Computed values

Rb3Mn4F12 (Im-3m) was studied in HSE06, where its computed E_gap equals 0.0 eV. MgH4O2Br2 (C2/m) was studied in r²SCAN, where its formation enthalpy equals -1.4 eV per atom. C22H14O (P-1) was studied in r2SCAN+rVV10, where its number of electrons in occupied 2p states per C atom equals 2.8, its occupied C 2p band center relative to the valence band maximum equals -4.97 eV, its number of electrons in occupied 1s states per H atom equals 0.7, its occupied H 1s band center relative to the valence band maximum equals -6.08 eV, its number of electrons in occupied 2p states per O atom equals 4.2 and its occupied O 2p band center relative to the valence band maximum equals -5.82 eV. CoCuO4 (I41md) (at 16 gigapascals) was studied in AM05, where its computed E_gap equals 0.0 eV. He (Pm-3n) was studied in HSE06+D3, where its computed E_gap equals 17.8 eV. Within HSE06, CsUTe2F (P21/m) is found to have a computed minimum direct energy gap of 1.80 eV. NaMg2AlS4 (I-42m) was studied in r²SCAN, where its formation enthalpy equals -1.5 eV per atom. Within PET-OMat-S (machine-learned potential), Ba2Ga3Si3In2 (C2) is found to have a formation enthalpy of -0.2 eV per atom. The 237Np Mössbauer resonance in Na2Rh2NpS6 (C2/m) was studied in r²SCAN, where its neptunium isomer shift referenced to NpAl2 equals -5 mm/s. N-type carriers in Ge8Te7Se (R3m) was studied in PBEsol on HSE06 bands+SOC (remark: Along at least one direction, the mobility isn't converged), where its carrier drift mobility (300 K) equals 780 cm²/Vs, its weighted carrier mobility at 300 K equals 110 cm²/Vs, its diffusion coefficient D at 300 K equals 20 cm²/s, its transport relaxation time τ at 300 K equals 98 fs, its 300 K effective mass for conductivity calculations equals 0.22 m_e and its DOS effective mass including valley degeneracy at 300 K equals 0.27 m_e. Zr4Cu2C (Fd-3m) was studied in r²SCAN, where its ε2^inter(3 eV) equals 17 and its ε2^inter(5 eV) equals 7.8. Y5Pt2As (I4/mcm) was studied in r²SCAN, where its DOS at EF with SOC equals 0.71 per eV per atom. YCuOSe (P4/nmm) was studied in HSE06, where its computed E_gap equals 2.4 eV. In experiments on it, the optical gap is 2.58 eV (tetragonal, powder, direct, diffuse reflection). Within r²SCAN, Ta5Ga3 (I4/mcm) is found to have an avg. on-site spring constant k of Ta of 200 N/m and an avg. on-site spring constant k of Ga of 185 N/m. Within r²SCAN, BaNpVO6 (P312) is found to have a computed E_gap of 0.4 eV. Ni6AlSn (P4/mmm) was studied in r²SCAN, where its principal component of the electric field gradient at the aluminum site equals -0.13 ×10²¹ V/m², its η of the EFG at Al equals 0.00, its unsigned quadrupole coupling constant (QCC) of Al equals 0.468 MHz, its highest-frequency Al NQR line equals 0.141 MHz, its principal component of the electric field gradient at the tin site equals 3.19 ×10²¹ V/m² and its η of the EFG at Sn equals 0.00. Within HSE06, vanadium substituting for titanium in Ti2MnSe6 (C2/m) (1 out of 6) (remark: doubtful: it includes the strain energy of another functional's geometry) is found to have a ΔE_sub of 1.0 eV. Within r²SCAN, HfZr2As3 (Immm) is found to have a lightness (L*) of 69, an a* value of -1, a CIE b* of -1 and a colour coordinate C* (CIELAB) of 1. The (10-1) surface of TiC2 (C2/c) was studied in r²SCAN, where its γ_surf equals 0.6 J/m². Electrons in Hf2Pt2InSb (I-42d) was studied in r2SCAN+SOC (remark: The undoped crystal's own electrons and holes change the coefficient by 10 μV/K or more up to 10¹⁸ per cm³ at 900 K, and the second set's often at heavier doping and lower temperature too. Those values hang on the gap, and on giving electrons and holes the same relaxation time. HSE06 gives these bands a gap of 1.10 eV), where its thermopower S with 1e+18 carriers/cm³ at 900 K equals -355 uV/K, its thermopower S with 1e+19 carriers/cm³ at 900 K equals -510 uV/K, its thermopower S with 1e+20 carriers/cm³ at 900 K equals -322 uV/K and its thermopower S with 1e+21 carriers/cm³ at 900 K equals -140 uV/K. K7Ca8Bi8CuCl48 (P1) was studied in HSEsol, where its volume equals 32 Å^3/atom. Within HSE06, PtTi (P4/mmm) is found to have a computed E_gap of 0.0 eV. CuAsSe (Pnma) was studied in PBEsol, where its formation enthalpy equals -0.1 eV per atom. Within PET-MAD-S 1.6 (machine-learned potential), Nb3MoC4 (R-3m) is found to have an incompressibility of 253 GPa.